{"compound": "C₂₆H₁₈I₂N₂Pd", "space_group": "P1̄, No. 2", "method": "r2SCAN+rVV10", "electron occupation of the 2p subshell per nitrogen atom": 3.6, "nitrogen 2p band centre (filled states only, valence band top at zero) [eV]": -5.45, "electron occupation of the 1s subshell per hydrogen atom": 0.7, "hydrogen 1s band centre (filled states only, valence band top at zero) [eV]": -6.06, "electron occupation of the 4d subshell per palladium atom": 9.0, "palladium 4d band centre (filled states only, valence band top at zero) [eV]": -1.74}
{"compound": "V₂FeNi₃", "space_group": "P4/mmm, No. 123", "system": "same cell size and shape as Mn₂FeNi₃", "method": "PBEsol", "total magnetic moment per atom [μB per atom]": 0.49}
{"compound": "Cu₂HfRuS₅", "space_group": "Pnma, No. 62", "method": "r2SCAN+rVV10", "calculated density [g cm⁻³]": 5.95, "energy relative to competing phases [meV/atom]": 127, "cohesive energy per atom [eV per atom]": 4.92}
{"compound": "TiCu4ZnGa2", "space_group": "P4/mmm", "method": "r2SCAN", "volume per atom [Å3/atom]": 13.1}
{"compound": "zinc-blende CdSe", "space_group": "F4̄3m, No. 216", "system": "biaxial ε∥ = +2%, (110) plane", "method": "r2SCAN", "lowest zone-center optical phonon frequency (negative if imaginary) [1/cm]": 155.8, "direction-averaged lattice contribution to the thermal conductivity at 300 K [W/(m·K)]": 8.755, "lattice thermal conductivity (κxx + κyy + κzz)/3 at 300 K with one isotope per element [W/(m·K)]": 9.004, "observed": "unstrained CdSe (hexagonal, P63mc): thermal conductivity 0.09 W/(cm K)"}
{"compound": "Tm₃O₄Cl", "space_group": "Cmcm, No. 63", "method": "r2SCAN", "Tm–O nearest-neighbor distance [Å]": 2.11, "Tm–Cl nearest-neighbor distance [Å]": 3.08}
{"compound": "Rh3Li2", "space_group": "R-3m", "method": "r2SCAN", "formation energy from the elements [eV per atom]": -0.03}
{"compound": "monazite-type PrPO₄", "method": "r2SCAN+rVV10", "calculated density [g cm⁻³]": 5.27, "energy relative to competing phases [meV/atom]": -255}